Ba2CuAl (R3m, no. 160); r2SCAN+rVV10; unscreened plasma energy of free electrons: 2.76 eV; least unscreened plasma energy over polarisations: 2.13 eV; lowest plasmon: 7.84 eV; plasmonic quality −ε1/ε2 at 633 nm: 1.1; sunlight absorbed by an opaque piece: 40 %; daylight through a 10 nm film: 54 %
COS (carbon oxysulfide) (R3m, no. 160), biaxially strained by +1% in the (10-10) plane; DD-r2SCANH; calculated smallest direct gap: 8.863 eV
CrPO4·H2O (C2/c, no. 15); r2SCAN+U; magnetisation: 0.42 T
MnFe2Si (Fm-3m), +2% biaxial strain in the (001) plane, other dimensions held; DFT (LDA); net moment: 0.75 μB per atom [measured: unstrained MnFe2Si (L2_1, Fm-3m): saturation moment per atom 0.583 μB]
RbFeH4 (C2/m, no. 12); r2SCAN shifted to the HSE06 gap; calculated onset above band gap: 0.01 eV; onset of direct absorption at 10 per μm: 1.17 eV; efficiency of an ideal solar cell 0.5 μm thick by direct absorption: 27.7 %
TaSn3S8 (C2/m, no. 12), two-dimensional structure, 2 ML; optPBE-vdW; work function: 5.80 eV
Ag5Ge2O6 (P-31m, no. 162); DFT-r2SCAN; states at the Fermi level per eV per atom of its element (Ag 4d): 0.060; states at the Fermi level per eV per atom of its element (Ge 4s): 0.007; states at the Fermi level per eV per atom of its element (Ge 4p): 0.001; states at the Fermi level per eV per atom of its element (O 2p): 0.11
Sr3GaAlSn2 (Imm2, no. 44); DFT-r2SCAN; elastic constant (C44): 21.1 GPa; elastic constant (C55): 28.0 GPa; elastic constant (C66): 32.3 GPa
Ag2RhGa (P4/mmm, no. 123); DFT-r2SCAN; field gradient Vzz (Ag): 8.06 ×10²¹ V/m²; field gradient's asymmetry (Ag): 0.65; field gradient Vzz (Rh): -7.33 ×10²¹ V/m²; field gradient's asymmetry (Rh): 0.00; field gradient Vzz (Ga): 6.08 ×10²¹ V/m²; field gradient's asymmetry (Ga): 0.00
Cs2U3(HPO3)4(PO4)2 (C2/m, no. 12); r2SCAN+U and HSE06 (remark: has imaginary modes); electronic permittivity: 2.73; refractive index: 1.65; birefringence: 0.081; reflectance below the gap: 0.060; electronic polarisability: 48.1 Å³ per formula unit; highest polar longitudinal frequency: 2472 cm-1
La2NiAl7Ge4 (P-421m, no. 113); DFT-r2SCAN; field gradient Vzz (La): 3.07 ×10²¹ V/m²; field gradient's asymmetry (La): 0.90; quadrupole coupling size (La): 15.3 MHz; highest NQR line (La): 2.99 MHz; field gradient Vzz (Ni): 1.05 ×10²¹ V/m²; field gradient's asymmetry (Ni): 0.00
BaSnNb2O8 (C2/m); DFT-r2SCAN; elastic constant (C11): 51.8 GPa; elastic constant (C12): 33.6 GPa; elastic constant (C13): 22.0 GPa; elastic constant (C22): 140 GPa; elastic constant (C23): 49.6 GPa; elastic constant (C33): 91.3 GPa